[PBE] Mn2Br3Cl [P-3m1]: unit cell volume = 311.9 Å³, number of formula units Z = 2, volume per atom = 25.99 Å³
[PET-OMat-S (machine-learned potential)] Nb3Sb [Pm-3n]: volume of the unit cell = 150.5 Å³, number of formula units Z = 2
[PBE] CdGeNBi [P3m1]: unit cell volume = 97.07 Å³, number of formula units Z = 1, volume per atom = 24.27 Å³
[PET-MAD-S 1.6 (machine-learned potential)] Mg2Cd3Te5 [I-4m2]: conventional cell volume = 691.1 Å³, number of formula units Z = 2
[r²SCAN] Nd2MnO4 [I4/mmm]: conventional cell volume = 196.4 Å³, number of atoms in the cell = 14
[HISS+SOC] Ti3Cu3S8 [R-3m]: unit cell volume (hexagonal axes) = 745.2 Å³, number of atoms in the cell = 42
[HSE06+D3] Tl2S (thallium(I) sulfide) [R3]: cell volume (hexagonal axes) = 2240 Å³, number of formula units Z = 27
[r²SCAN] ScRuSb [P42/mmc]: unit-cell volume (6 atoms) = 124.2 Å³, volume per atom = 20.70 Å³